First-principles data

formula  space group  case  functional  remark  result
LiNbO3-type ZnTiO3  R3c  interstitial Ti  DD-RSH-CAM  -  E(4+/3+) - E$_{VBM}$ 3.40 eV; E$_{CBM}$ - E(4+/3+) 2.28 eV; E(3+/2+) - E$_{VBM}$ 4.07 eV; E$_{CBM}$ - E(3+/2+) 1.61 eV
BaAu$_{3}$Sn$_{4}$  P4/mmm, #123  -  DFT (r2SCAN)  -  stiffness matrix element C$_{11}$ 84.3 GPa; stiffness matrix element C$_{12}$ 63.5 GPa; stiffness matrix element C$_{13}$ 59.8 GPa; stiffness matrix element C$_{33}$ 88.0 GPa; stiffness matrix element C$_{44}$ 27.1 GPa; stiffness matrix element C$_{66}$ 22.4 GPa
BaAgAs  P6$_{3}$/mmc, #194  -  r²SCAN+rVV10  -  shear elastic modulus 34 GPa; Young modulus 85 GPa
La$_{3}$ZnGa$_{2}$  P$\bar{3}$m1, #164  -  DFT (r2SCAN)  -  shear elastic modulus 26.0 GPa; Young modulus 66.9 GPa; lateral contraction ratio ν 0.29; density ρ 6.41 g cm⁻³; bulk modulus B 52.7 GPa; universal anisotropy index (5G_V/G$_{R}$ + K$_{V}$/K$_{R}$ − 6) 0.74
Co$_{0.51}$Cr$_{0.34}$B$_{0.15}$ glass  -  -  DFT (r2SCAN)  a learned potential made the glass; this method failed its lab check  lattice thermal conductivity at room temperature 0.89 W/m·K
I$_{4}$BrF$_{3}$  Imm2, #44  -  r²SCAN+D3(BJ)  -  hole conductivity effective mass (directional harmonic mean) 1.309 m_e; maximum zone-centre vibrational frequency of the computational cell 434.0 cm^-1; mixing enthalpy with respect to Cmcm IBr and Cmcm IF -12.72 meV per atom
CaAu8Al2  C2/m  -  DFT (r2SCAN)  -  reflectance at 450 nm 63 %; reflectance at 550 nm 69 %; reflectance at 633 nm 70 %; reflectance at 650 nm 70 %
LaFeSn$_{3}$ (100)  I4mm, #107  9.3 Å film  PBEsol+DMFT  -  maximum PM-phase persistent d-shell moment 1.945 Bohr magnetons; largest instantaneous d-electron local moment 2.337 Bohr magnetons; quasi-particle mass in units of the bare band mass 3.114
BaSr$_{3}$Cu$_{2}$O$_{6}$  Pmm2, #25  -  DFT (r2SCAN)  -  atomic volume 15.2 Å3/atom
Sr4N2Cl5  Immm  -  r²SCAN+rVV10  -  DOS effective mass m$_{d}$* of the conduction band 4.8 m_e; effective DOS N$_{c}$ (T = 300 K) 2.6e+20 per cm³; energy offset of the next same-spin conduction band 0.75 eV; hole effective mass 2.4 m_e; hole DOS mass m$_{dh}$ 3.9 m_e; valence band effective density of states N$_{v}$ at room temperature 1.9e+20 per cm³
ScSbTe$_{3}$  Fddd, #70  temperature: 600, bands: hse06, carriers: holes, doping: 19  AMSET without the carriers' screening of phonons (r²SCAN's bands fitted to HSE06's, with spin-orbit coupling)  -  thermoelectric power from AMSET for 10¹⁹ holes/cm³ at 600 K 217 uV/K; (S²σ)_max for hole doping (AMSET, T = 600 K) 6.6 μW/(cm K²); maximum p-type power factor along the best axis at 600 K from AMSET 11.6 μW/(cm K²); best-to-worst-axis S²σ ratio at 600 K from AMSET, at the hole concentration that maximises the best-axis S²σ 4.8; dimensionless figure of merit at 600 K, optimized over hole concentration, for an assumed phonon thermal conductivity 0.30
TiTe3  P21/m  -  PBEsol+DMFT at 600 K with a fixed double counting  -  magnetic-ion share of the DMFT DOS at the gap edge where that share is smaller (0 if gapless or if a wide band sets the gap) 0.00 %
Hf$_{2}$TiNi$_{3}$PdAs$_{4}$  Pm, #6  -  DFT (r2SCAN)  -  atomic volume 15.9 Å3/atom
LaY$_{2}$ScSe$_{6}$  R3, #146  -  r²SCAN+rVV10  -  F$_{vib}$(50 K) 24 meV per atom; F$_{vib}$(100 K) 19 meV per atom; F$_{vib}$(200 K) -5 meV per atom; F$_{vib}$(298 K) -41 meV per atom; F$_{vib}$(600 K) -193 meV per atom; F$_{vib}$(1000 K) -454 meV per atom
sodium tetrathiotantalate  P$\bar{4}$3m, #215  -  DFT (PBEsol)  -  lowest Γ-point phonon frequency excluding acoustic modes (imaginary reported as negative) 42.39 cm^-1; mean electronic dielectric constant ε$_{∞}$ 2.315; direction-averaged lattice contribution to the thermal conductivity at room temperature 0.668 W/m·K; directionally averaged lattice thermal conductivity at room temperature without isotope scattering 0.667 W/m·K; mean long-wavelength refractive index 1.522; double refraction (n$_{e}$ − n$_{o}$) 0.000
Ni2InTaO6  R3  -  hybrid DFT (HSE06)  -  calculated minimum direct energy gap 4.62 eV; calculated SOC-corrected band gap 4.42 eV
Y$_{4}$Mg$_{3}$Pt$_{2}$  P2/m, #10  -  DFT (r2SCAN)  -  4d-projected electron count per Y site in the occupied bands 2.3; yttrium 4d band centre (filled states only, Fermi level at zero) -1.83 eV; 5d-projected electron count per Pt site in the occupied bands 9.0; platinum 5d band centre (filled states only, Fermi level at zero) -3.72 eV
Ca2Cu3O5  Cmmm  -  hybrid DFT (HSE06)  -  ε$_{∞}$ 4.81; refr. index 2.19; optical anisotropy Δn 0.519; normal-incidence reflectance below the band gap 0.140; electronic polarizability volume 15.7 Å³ per formula unit
Y$_{5}$Sn$_{13}$  Immm, #71  -  DFT (r2SCAN)  -  unscreened Drude plasma energy 3.91 eV; smallest principal Drude plasma energy ħω_p 1.95 eV; first (lowest) plasmon energy 14.00 eV; plasmonic quality factor −ε$_{1}$/ε$_{2}$ at 633 nm 0.38; solar-weighted absorptance of an optically thick sample 32 %; visible transmittance T$_{vis}$ at a film thickness of 10 nm 19 %
Sr$_{5}$Sn$_{2}$As$_{6}$  Pbam, #55  -  r²SCAN+rVV10  -  DOS effective mass m$_{d}$* of the conduction band 0.16 m_e; effective DOS N$_{c}$ (T = 300 K) 1.7e+18 per cm³; gap to the next-higher conduction band 0.30 eV; hole effective mass 0.48 m_e; hole DOS mass m$_{dh}$ 1.6 m_e; valence band effective density of states N$_{v}$ at room temperature 5.1e+19 per cm³
Ruddlesden-Popper Ba2SnO4  I4/mmm  electrons  HSE06 + spin-orbit coupling  -  max. power factor/τ (T = 300 K) 2.5 ×10¹⁰ W/(m K² s); max. power factor/τ (T = 600 K) 7.0 ×10¹⁰ W/(m K² s); max. power factor/τ (T = 900 K) 13 ×10¹⁰ W/(m K² s)
calcium ferrite  I4$_{1}$/amd, #141  -  r²SCAN+U  -  V$_{zz}$ at the Ca nucleus 0.44 ×10²¹ V/m²; electric field gradient asymmetry η at the calcium nucleus 0.09; Ca quadrupolar coupling constant C$_{Q}$ (absolute value) 0.437 MHz; highest zero-field quadrupole resonance frequency of the Ca nuclei 0.093 MHz; V$_{zz}$ at the Fe nucleus -4.66 ×10²¹ V/m²; electric field gradient asymmetry η at the iron nucleus 0.12
Cd3ZnS3Te  P3m1  -  HSEsol  doubtful  calculated largest energy gap near the Fermi level 0.486 eV
Nb$_{2}$Pt$_{2}$GeSi  Pmc2$_{1}$, #26  on the lattice of Nb2Ni2GeSi  DFT (PBEsol)  -  near-Fermi-level density of states (DOS, window half-width ≈ 0.4 eV) 0.522 states/eV per atom
Sb$_{3}$AlN$_{2}$As$_{2}$  P3m1, #156  -  hybrid DFT (HSE06)  -  CBM effective mass 0.52 m_e
Ba$_{2}$CuRhO$_{6}$  C2/m, #12  -  DFT (r2SCAN)  -  saturation magnetisation μ_0M_s 0.35 T; spin polarization of the density of states at the Fermi level -100 %
Li2Ta4O11  R-3c  -  DFT (r2SCAN)  -  E above hull 31 meV per atom; cohesive energy (E$_{coh}$) 6.88 eV atom⁻¹; density ρ 7.43 g cm⁻³; energy of formation including the spin-orbit interaction -2.977 eV atom⁻¹
Fe$_{5}$Pt$_{6}$Ga  Immm, #71  -  r²SCAN + spin-orbit coupling  -  spin magnetization μ₀M 1.26 T
Ti$_{2}$Pt$_{3}$Zn (100)  C2/m, #12  12.3 Å film  DFT (r2SCAN)  -  average nearest-neighbor distance 2.612 Å; slab thickness between the outermost nuclei 10.86 Å; minimum distance between any two atoms 2.486 Å
Pr$_{2}$Co$_{12}$P$_{7}$  P$\bar{6}$, #174  -  DFT (r2SCAN)  -  enthalpy of formation -0.65 eV atom⁻¹
YZr$_{3}$N$_{4}$  P6$_{3}$mc, #186  -  DFT (r2SCAN)  -  density ρ 6.83 g cm⁻³; energy relative to the most stable decomposition products 91 meV per atom; cohesive energy (E$_{coh}$) 6.92 eV atom⁻¹; DOS(E$_{F}$) 0.27 per eV per atom
Ba2HfSe4  I4/mmm  +1.5% biaxial strain in the (001) plane  hybrid DFT (HSE06)  -  calculated minimum direct band gap 1.415 eV; strain energy 4.636 meV per atom; mean biaxial stress (tension positive) 1.529 GPa